Task: estimate the WC result for MgZnSe2 (P-4m2).
Answer: volume of the unit cell 99.85 Å³, number of formula units Z 1 and volume per atom 24.96 Å³

Q: What does PBEsol give for ordered Ge$_{0.375}$Si$_{0.625}$ (Pmm2)?
A: The volume of the unit cell (8 atoms) is 168.8 Å³ and the volume per atom is 21.10 Å³.

Q: What does PET-OMAD-S (machine-learned potential) give for GaSbSSe3 (P1)?
A: The volume of the unit cell (Z = 1) is 163.1 Å³.

Q: What does PBE give for tetragonal PbTiO$_{3}$?
A: The volume of the unit cell (Z = 1) is 69.96 Å³ and the volume per atom is 13.99 Å³.